crystal; symmetry; system; functional; result
trigonal NbTiN; P31m; -; GGA-PBEsol; frequency of the lowest Γ-point optical mode (negative values denote imaginary frequencies) 168.8 1/cm
trigonal KRhTe₂; P3̄m1; -; PET-MAD-S 1.6 (machine-learned potential); "frequency of the lowest Γ-point optical mode (negative values denote imaginary frequencies) 87.97 1/cm; average κ_L at room temperature 5.240 W m⁻¹ K⁻¹; κ_L perpendicular to c at room temperature 6.804 W m⁻¹ K⁻¹; lattice contribution to the c-axis thermal conductivity at room temperature 2.112 W m⁻¹ K⁻¹; isotropic average of the lattice thermal conductivity tensor at room temperature in the absence of isotopic disorder 5.349 W m⁻¹ K⁻¹"
SbSeO; I4/mmm; -; SevenNet-0 (machine-learned potential); frequency of the lowest Γ-point optical mode (negative values denote imaginary frequencies) -39.89 1/cm
orthorhombic vanadium disilicide; Fddd; under biaxial strain of -1% in the (100) plane; GGA-PBEsol; frequency of the lowest Γ-point optical mode (negative values denote imaginary frequencies) 200.7 1/cm